DFT results

- Heusler MnFe2Al: vdW-DF-cx (remark: not the ground state) magnetic moment 2.05 μB/formula unit